Simulation summary

1. BP (No. 194): PET-OMAD-S (machine-learned potential) unit cell volume (4 atoms) 40.59 Å³, volume per atom 10.15 Å³
2. CaO: PBE+D3 unit cell volume 109.4 Å³, number of formula units Z 4
3. Hf<sub>6</sub>In<sub>5</sub>Sb (No. 65): DFT (PBEsol) conventional cell volume 502.5 Å³, number of atoms in the cell 24
4. Ga<sub>2</sub>SeS (No. 160): PET-OMat-S+D3(BJ) (machine-learned potential) volume of the conventional unit cell (hexagonal axes) 274.7 Å³, number of formula units Z 3, volume per atom 22.89 Å³
5. LaAuO2 (P63/mmc): DFT (r2SCAN) cell volume 155.1 Å³, number of atoms in the cell 8, volume per atom 19.39 Å³
6. Ag2GaAlSe4 (I-4): DFT (r2SCAN) conventional cell volume 395.9 Å³, number of formula units Z 2
7. YbSc<sub>2</sub>S<sub>4</sub> (No. 62): hybrid DFT (HSE06) unit cell volume (28 atoms) 583.2 Å³
8. Ca<sub>7</sub>Mg<sub>4</sub>AuO<sub>12</sub> (No. 8): PBE0 unit cell volume (Z = 2) 587.0 Å³
9. Ca3HgO2(O2)2 (C2): HSEsol volume of the conventional unit cell 286.6 Å³, number of atoms in the cell 20
10. Li<sub>2</sub>S<sub>2</sub>O<sub>6</sub> (No. 148): DFT (r2SCAN) unit cell volume (hexagonal axes) 460.2 Å³, number of formula units Z 3
11. AlInN<sub>2</sub> (No. 166): SevenNet-l3i5 (machine-learned potential) unit cell volume (hexagonal axes) 129.2 Å³, number of formula units Z 3
12. V<sub>4</sub>Si (No. 115): DFT (r2SCAN) cell volume V 516.4 Å³, number of formula units Z 8
13. C15 ZrZn2 (Fd-3m): hybrid DFT (HSE06) cell volume 406.3 Å³, number of formula units Z 8
14. V<sub>3</sub>Mn<sub>6</sub>AlGa<sub>2</sub> (No. 71): DFT (r2SCAN) (remark: doubtful) cell volume 332.8 Å³, number of formula units Z 2
15. SrCo<sub>5</sub>In (No. 166): DFT (PBE) cell volume V (hexagonal axes) 658.6 Å³, number of atoms in the cell 42, volume per atom 15.68 Å³
16. Y<sub>4</sub>Ir<sub>7</sub>Ge<sub>6</sub> (No. 229): DFT (r2SCAN) conventional cell volume (Z = 2) 584.1 Å³
17. CsKH<sub>2</sub>S<sub>2</sub> (No. 6): r2SCAN+SOC unit-cell volume 166.3 Å³, number of atoms in the cell 6
18. Hf<sub>2</sub>Ge (No. 140): optB88-vdW unit-cell volume 235.4 Å³, number of formula units Z 4
19. TiWAu (No. 164): hybrid DFT (HSE06) volume of the unit cell 97.32 Å³, number of atoms in the cell 6
20. Cr<sub>3</sub>Mn<sub>2</sub> (No. 139): r2SCAN+rVV10 unit-cell volume 129.7 Å³, number of formula units Z 2
21. SeO<sub>2</sub> (No. 26): PBE+D3(BJ) volume of the unit cell 176.9 Å³, number of atoms in the cell 12, volume per atom 14.74 Å³
22. wurtzite GaP (P63mc): DFT-LDA unit cell volume (Z = 2) 80.24 Å³, volume per atom 20.06 Å³
23. Ag<sub>4</sub>TeSe<sub>3</sub>S<sub>4</sub> (No. 1): DFT (PBEsol) cell volume V (12 atoms) 273.0 Å³
24. LuZrGe (P4/nmm): DFT-LDA volume of the unit cell 125.2 Å³, number of formula units Z 2, volume per atom 20.87 Å³
25. Ba<sub>3</sub>La<sub>3</sub>LuO<sub>9</sub> (No. 146): DFT (PBEsol) conventional cell volume (hexagonal axes, Z = 3) 887.2 Å³
26. Ba3Ga2O6 (I4/mmm): DFT (r2SCAN) volume of the unit cell 339.9 Å³, number of atoms in the cell 22, volume per atom 15.45 Å³
27. NbMo<sub>4</sub>PtAl<sub>2</sub> (No. 6): PET-OMAD-S (machine-learned potential) cell volume V 122.3 Å³, number of atoms in the cell 8
28. Mn<sub>3</sub>Pb (No. 194): HISS (remark: doubtful) conventional cell volume (Z = 2) 167.5 Å³
29. Ti<sub>3</sub>Cu<sub>4</sub>Sn<sub>2</sub> (No. 189): r2SCAN+SOC cell volume V 142.7 Å³, number of formula units Z 1, volume per atom 15.85 Å³
30. PbMgF<sub>4</sub> (No. 36): r2SCAN+rVV10 unit cell volume (24 atoms) 318.7 Å³
31. TaCoAl (No. 189): DFT (r2SCAN) cell volume 126.2 Å³, number of formula units Z 3, volume per atom 14.02 Å³
32. RbKBr<sub>2</sub> (No. 166): r2SCAN0+SOC cell volume V (hexagonal axes) 462.1 Å³, number of atoms in the cell 12